{"compound": "YTaN2", "space_group": "P63/mmc, no. 194", "method": "r2SCAN meta-GGA", "elastic shear modulus [GPa]": 175, "elastic modulus [GPa]": 429}